Simulation summary

We ran PBEsol on MgCu5 [Cmmm] and found that its lowest optical phonon frequency at Γ (imaginary shown as negative) is 143.2 cm⁻¹.

When Sc2Ag5 [No. 139] is calculated with MACE-MPA-0 (machine-learned potential), the lowest optical phonon frequency at Γ (imaginary shown as negative) is 65.75 cm⁻¹.

We ran SevenNet-l3i5 (machine-learned potential) on TaAl2 [P6/mmm] and found that its lowest optical phonon frequency at Γ (imaginary shown as negative) is 139.4 cm⁻¹.

When HgCd3Se4 [No. 215] (keeping the HgZn3Se4 lattice) is calculated with r²SCAN, the lowest optical phonon frequency at Γ (imaginary shown as negative) is -43.16 cm⁻¹.

We ran PBEsol on vacancy-ordered double perovskite rubidium hafnium chloride and found that its lowest optical phonon frequency at Γ (imaginary shown as negative) is 13.40 cm⁻¹.

We ran r2SCAN+D3(BJ) on 2H-WS2 [P63/mmc] and found that its lowest optical phonon frequency at Γ (imaginary shown as negative) is 25.79 cm⁻¹.

We ran r²SCAN on SnSi5C6 [No. 157] and found that its lowest optical phonon frequency at Γ (imaginary shown as negative) is 197.4 cm⁻¹, its mean phonon thermal conductivity κph at a temperature of 300 K is 147.2 W/m-K, its κL perpendicular to c at 300 K is 144.1 W/m-K, its lattice thermal conductivity κL along c at 300 K is 153.2 W/m-K and its mean phonon thermal conductivity κph at 300 K, excluding phonon-isotope scattering is 166.8 W/m-K.

When Fr2BaSrF6 [No. 225] is calculated with PBEsol, the lowest optical phonon frequency at Γ (imaginary shown as negative) is -71.82 cm⁻¹.

We ran r²SCAN on indium(III) antimonide-IV [No. 63] and found that its lowest optical phonon frequency at Γ (imaginary shown as negative) is 16.99 cm⁻¹.

When YRh2B2C [No. 139] (P = 20 GPa) is calculated with PBEsol, the lowest optical phonon frequency at Γ (imaginary shown as negative) is 120.2 cm⁻¹.

We ran PBEsol on K2PtS2 [No. 71] and found that its lowest optical phonon frequency at Γ (imaginary shown as negative) is 89.17 cm⁻¹, its average electronic part of the relative permittivity is 5.582 and its n_avg (long-wavelength limit, mean over directions) is 2.363.

When tantalum(IV) sulfide [No. 166] (strained +6.75% in shear between [11-20] and [1-100]) is calculated with vdW-DF2, the lowest optical phonon frequency at Γ (imaginary shown as negative) is 169.8 cm⁻¹.

When Cs3KRb2O6 [No. 44] is calculated with SevenNet-l3i5 (machine-learned potential), the lowest optical phonon frequency at Γ (imaginary shown as negative) is 33.74 cm⁻¹.

When GaB2NSb2 [P3m1] is calculated with PBEsol, the lowest optical phonon frequency at Γ (imaginary shown as negative) is 68.91 cm⁻¹.

When Ca2In2S5 [No. 164] (+1.6% biaxial strain parallel to (0001), zero out-of-plane strain) is calculated with rVV10, the lowest optical phonon frequency at Γ (imaginary shown as negative) is 29.69 cm⁻¹.

We ran r²SCAN on SrPdH2 [No. 166] (keeping the BaPdH2 lattice) and found that its lowest optical phonon frequency at Γ (imaginary shown as negative) is 69.44 cm⁻¹.

When TaRu7 [P-6m2] is calculated with SevenNet-0 (machine-learned potential), the lowest optical phonon frequency at Γ (imaginary shown as negative) is 21.73 cm⁻¹.

When Pb2Fe2OS2F2 [No. 139] ((001)-plane biaxial strain: -2%) is calculated with PET-OMat-S (machine-learned potential), the lowest optical phonon frequency at Γ (imaginary shown as negative) is 39.87 cm⁻¹.

We ran r2SCAN+D3(BJ) on Al2TeSe [No. 187] and found that its lowest optical phonon frequency at Γ (imaginary shown as negative) is 19.23 cm⁻¹.

We ran PBEsol on Ag2Se [Cmcm] and found that its lowest optical phonon frequency at Γ (imaginary shown as negative) is 40.94 cm⁻¹.

We ran HSE06 on MgHfPtZn [F-43m] (-0.75% biaxial strain in the (001) plane) and found that its lowest optical phonon frequency at Γ (imaginary shown as negative) is 93.67 cm⁻¹.

When mercury(I) fluoride [No. 139] is calculated with vdW-DF2, the lowest optical phonon frequency at Γ (imaginary shown as negative) is 33.39 cm⁻¹.

We ran PBEsol on SrCaZnAs2 [No. 36] and found that its lowest optical phonon frequency at Γ (imaginary shown as negative) is 77.45 cm⁻¹.

When CrNi2Pd [No. 123] is calculated with MACE-MPA-0 (machine-learned potential), the lowest optical phonon frequency at Γ (imaginary shown as negative) is 146.4 cm⁻¹.

When GaSi3C3N [Pm] is calculated with PBEsol, the lowest optical phonon frequency at Γ (imaginary shown as negative) is 179.5 cm⁻¹, the average electronic part of the relative permittivity is 6.784 and the n_avg (long-wavelength limit, mean over directions) is 2.605.

When FrCsAgGaCl6 [F-43m] (on the lattice of FrCsAgInCl6) is calculated with PBEsol, the lowest optical phonon frequency at Γ (imaginary shown as negative) is 34.41 cm⁻¹ and the birefringence Δn (ne − no) is 0.000.

We ran PBEsol on Mo4IrCoSi2 [No. 115] and found that its lowest optical phonon frequency at Γ (imaginary shown as negative) is 58.97 cm⁻¹.

We ran MACE-MPA-0 (machine-learned potential) on TiNb4AlC2 [No. 187] and found that its lowest optical phonon frequency at Γ (imaginary shown as negative) is 54.72 cm⁻¹.

When Ca2CdIBr5 [No. 8] (uniaxially strained by +2.4% along [010], zero transverse strain) is calculated with r2SCAN+D3(BJ), the lowest optical phonon frequency at Γ (imaginary shown as negative) is 31.63 cm⁻¹.

When AgInZrSe3 [No. 11] is calculated with r²SCAN, the lowest optical phonon frequency at Γ (imaginary shown as negative) is 25.30 cm⁻¹.

We ran PBEsol on AuBi3O6 [P2/m] and found that its lowest optical phonon frequency at Γ (imaginary shown as negative) is 50.18 cm⁻¹.

Experiment gives unstrained In2O3 (Ia-3) an electronic permittivity of 3.95. Experiment gives unstrained In2O3 (cubic, Tl2O3 type, Ia-3) a refractive index of 2.08 (at 589.3 nm). When Rh2O3(II)-type indium(III) oxide (-1.5% axial strain in the [010] direction) is calculated with r²SCAN, the lowest optical phonon frequency at Γ (imaginary shown as negative) is 94.77 cm⁻¹, the average electronic part of the relative permittivity is 4.654 and the n_avg (long-wavelength limit, mean over directions) is 2.157.